According to GGA-PBEsol, tetragonal BiFeO6Sr2 in P4/mmm, #123 (remark: another spin order may be lower) has a magnetic moment per formula unit of 3.62 μB.